Formula & Space group & Functional & Remark & Result \\
\hline
FeReF$_7$ & Fmmm & r²SCAN+U+rVV10 & - & magnetic moment 0.00 μB per formula unit \\
CdCr2(P2O7)2 & P-1 & r²SCAN+U & - & magnetic moment per formula unit 6.00 μB \\
Mg3Cd2Te5 & C2 & r²SCANh & - & total spin moment 0.00 μB per formula unit \\
Mn$_2$Pt$_5$Ga & Pbam & r²SCAN & - & net magnetic moment 0.00 μB/formula unit \\
Li$_4$MgN$_2$ & R3m & r²SCAN & - & magnetic moment per formula unit 0.00 μB \\
Ni8O7 & P-3m1 & r²SCAN & - & net magnetic moment 0.67 μB per formula unit \\
Ru$_4$OsIr$_3$ & Cmmm & GGA-PBE & - & magnetic moment 0.00 μB/formula unit \\
Co$_2$AgCu & R-3m & GGA-PBEsol & another spin order may be lower & total spin moment 3.31 μB per formula unit \\